PBE run on gamma′-Fe2Ni2N finished: net moment = 6.32 μB per formula unit
PBEsol run on InMnO3 in P6_3/mmc, hexagonal (remark: not the ground state) finished: total magnetic moment per formula unit = 3.70 μB
vdW-DF-cx run on HgZnI4 in Pban finished: net moment = 0.00 μB/formula unit
PBE+U run on Mn2V3O8 in P6_3mc, hexagonal (remark: other calculations of this phase find no net moment) finished: magnetic moment = 13.0 μB/formula unit
r²SCAN run on NbPS in Immm, orthorhombic finished: total magnetic moment per formula unit = 0.00 μB
HSE06 run on strontium zirconate in Pnma, orthorhombic finished: net moment = 0.00 μB per formula unit
PBE run on CuZn5O6 in P3m1, trigonal (remark: another spin order may be lower) finished: net magnetic moment = 0.51 μB per formula unit
HSE06 run on neodymium oxybromide in Cmme, orthorhombic finished: net moment = 0.00 μB/formula unit